Simulation summary

AgAlTe2 (Amm2); MACE-MPA-0 (machine-learned potential); cell volume V: 1029 Å³; number of formula units Z: 8; volume per atom: 32.15 Å³
Sn3Ge5 (Cm); GGA-PBE; cell volume V: 456.3 Å³; number of formula units Z: 2; volume per atom: 28.52 Å³
Zr2HfN3 (No. 11); WC; cell volume V: 141.2 Å³; number of formula units Z: 2
Ta2O5 (Cmmm); r²SCAN; cell volume V: 193.0 Å³; number of formula units Z: 2; volume per atom: 13.79 Å³
CaLi2I4 (No. 12); HSE; cell volume V (14 atoms): 524.0 Å³
RbCrCl3 (C2/m); r²SCAN; cell volume V (20 atoms): 535.2 Å³
Al3Zr2C4 (No. 194); MACE-MPA-0 (machine-learned potential); cell volume V: 217.6 Å³; number of atoms in the cell: 18; volume per atom: 12.09 Å³
Na3Cs3P2 (No. 156); MACE-MPA-0 (machine-learned potential); cell volume V (8 atoms): 315.0 Å³